DFT results

## type-I clathrate Ba4Ag3Si20
r2SCAN meta-GGA results
magnetic moment: 0.00 μB/formula unit